Calculated properties

PdPtBi2O8 in P2/m by PBEsol => energy of formation -0.77 eV/atom